## Sr$_{4}$TiTa$_{3}$O$_{12}$ (space group Im$\bar{3}$m)
r2SCAN meta-GGA results
unit cell volume (Z = 2): 514.0 Å³
volume per atom: 12.85 Å³